Crystal  Space group  Theory  Remark  Result
NbWMo  C2/m  r²SCAN  -  unit-cell volume (12 atoms) 197.0 Å³; volume per atom 16.42 Å³
Hg4SeTe3  P-4m2  PET-MAD-S 1.6 (machine-learned potential)  -  unit-cell volume (8 atoms) 272.6 Å³; volume per atom 34.07 Å³
orthorhombic Ca2Cd2SbAsI2  Fmm2, #42  WC  -  unit-cell volume 1259 Å³; number of atoms in the cell 32
TiNi2Al5  I4/mmm  PET-OMat-S (machine-learned potential)  -  unit-cell volume 222.8 Å³; number of atoms in the cell 16
Fe5Ga  P4/mmm  PET-OMat-S (machine-learned potential)  -  unit-cell volume 71.30 Å³; number of formula units Z 1
tetragonal cesium scandium rhodium arsenide (CsScRh5As2)  P4/mmm, #123  GGA-PBE  -  unit-cell volume 183.8 Å³; number of atoms in the cell 9
Ti2Cu3Ag3  Pmm2  EAM (force field)  -  unit-cell volume (Z = 1) 125.9 Å³
MnCuZnP2  P21  r2SCAN+rVV10  -  unit-cell volume 1142 Å³; number of formula units Z 16
orthorhombic platinum copper fluoride (PtCuF4)  Immm, #71  WC  -  unit-cell volume (12 atoms) 156.3 Å³; volume per atom 13.02 Å³
monoclinic indium gallium aluminum oxide (In2GaAlO6)  Cm, #8  SevenNet-0 (machine-learned potential)  -  unit-cell volume 234.6 Å³; number of formula units Z 2
hexagonal intermetallic Zr6CoIn2  P-62m, #189  r²SCAN  -  unit-cell volume 194.0 Å³; number of atoms in the cell 9
monoclinic lanthanum scandium zirconium phosphide (La2ScZrP4)  P2/m, #10  GGA-PBEsol  -  unit-cell volume (8 atoms) 174.8 Å³
ScGaN2  R-3m  SCAN+rVV10  -  unit-cell volume (hexagonal axes) 123.9 Å³; number of atoms in the cell 12
tetragonal intermetallic LaRhGa6  P4/mmm, #123  r²SCAN  -  unit-cell volume 149.7 Å³; number of formula units Z 1
KNa2PO3S  Cm  r²SCAN  -  unit-cell volume (16 atoms) 262.4 Å³; volume per atom 16.40 Å³
triclinic silver copper nickel chloride (AgCu2NiCl6)  P-1, #2  r2SCAN+U  -  unit-cell volume (Z = 1) 210.0 Å³; volume per atom 21.00 Å³
orthorhombic SnSSe  Imma, #74  PET-MAD-S 1.6 (machine-learned potential)  -  unit-cell volume (24 atoms) 606.4 Å³
monoclinic thallium neodymium terbium telluride (Tl3Nd2TbTe6)  C2/m, #12  r2SCAN+rVV10  -  unit-cell volume (Z = 2) 847.0 Å³
tetragonal intermetallic MoW8  I4/mmm, #139  MACE-MPA-0 (machine-learned potential)  -  unit-cell volume (Z = 2) 287.5 Å³; volume per atom 15.97 Å³
orthorhombic intermetallic YCoAl4  Pmma, #51  r²SCAN  -  unit-cell volume 202.1 Å³; number of formula units Z 2
monoclinic Gd2GeO5  P2_1/c, #14  r²SCAN  -  unit-cell volume (Z = 4) 437.1 Å³; volume per atom 13.66 Å³
Cu  Fm-3m  GGA-PBE  -  unit-cell volume (4 atoms) 47.59 Å³
TiRhPt  P63/mmc  r²SCAN  -  unit-cell volume (6 atoms) 88.38 Å³
trigonal intermetallic CoCuAl  P3m1, #156  HSE06  doubtful  unit-cell volume 79.05 Å³; number of atoms in the cell 6; volume per atom 13.18 Å³
monoclinic C8H10BN  P2_1, #4  r2SCAN+D4  -  unit-cell volume (40 atoms) 382.0 Å³; volume per atom 9.550 Å³
Heusler Co2FeGe  Fm-3m, #225  LAK  -  unit-cell volume (Z = 4) 194.4 Å³; volume per atom 12.15 Å³
orthorhombic Al2InGaPSb3  Amm2, #38  vdW-DF2  -  unit-cell volume 504.8 Å³; number of formula units Z 2
Cd5ZnS2Te4  P3m1  HSE06  -  unit-cell volume (12 atoms) 369.4 Å³; volume per atom 30.78 Å³
monoclinic copper gold oxide (CuAuO2)  C2/m, #12  GGA-PBE  -  unit-cell volume 111.1 Å³; number of formula units Z 2; volume per atom 13.89 Å³
hexagonal HfTaCSb  P6_3mc, #186  HISS+SOC  -  unit-cell volume 129.8 Å³; number of atoms in the cell 8
hexagonal SiGe  P-6m2, #187  r²SCAN  -  unit-cell volume (4 atoms) 85.33 Å³
tetragonal rubidium palladium bismuth sulfide (RbPd5BiS2)  P4/mmm, #123  r2SCAN+rVV10  -  unit-cell volume 174.8 Å³; number of formula units Z 1; volume per atom 19.42 Å³